* CdCrF6 [R-3]: r2SCAN+U other spins edge below the valence band top 1.28 eV, other spins edge above the conduction band bottom 1.54 eV
* beta-Ga2O3, Si-Ti pair (SiGa–TiGa): HSE06 binding energy (positive if they attract) (Fermi level at the host's own trapped hole's level) -0.27 eV, binding energy (positive if they attract) (Fermi level at mid-gap) -0.27 eV, binding energy (positive if they attract) (Fermi level at the conduction band's bottom) 0.02 eV, binding energy (positive if they attract) (between neutral defects) 0.02 eV